When a tin substitutional on indium in wurtzite indium(III) antimonide (at the chemical potential limit most favorable to the defect) is calculated with r2SCAN+rVV10 with HSE06 band edges, the ΔHf (EF = E_VBM + Eg/2) is 0.17 eV.

We ran r²SCAN on Ti₄CN₃ (space group R-3m) and found that its CIE 1976 lightness is 61, its CIELAB a* is 13, its b* (CIELAB color) is 3 and its C* is 13.